Simulation summary

| crystal | space group | theory | result |
|---|---|---|---|
| Zr2SiN4 | No. 6 | PET-OMAD-S (machine-learned potential) | volume of the unit cell (Z = 2) 203.6 Å³ |
| rock-salt SrS | No. 225 | optB86b-vdW | conventional cell volume 216.8 Å³; number of atoms in the cell 8; volume per atom 27.10 Å³ |
| Pd2Bi | I4/mmm | r²SCAN+rVV10 | unit cell volume (6 atoms) 110.0 Å³ |
| Al2SSeTe | No. 8 | r2SCAN | unit-cell volume (Z = 2) 268.2 Å³ |
| BaAu2AgZn2 | No. 164 | WC | cell volume V (6 atoms) 129.3 Å³; volume per atom 21.54 Å³ |
| D022 NbAl3 | I4/mmm | PBEsol | cell volume V (Z = 2) 125.0 Å³ |
| Hf6SiAs2 | No. 189 | r2SCAN | cell volume (Z = 1) 170.5 Å³ |
| HfPd4Te5Se5 | No. 156 | rev-vdW-DF2 | cell volume 349.3 Å³; number of formula units Z 1; volume per atom 23.29 Å³ |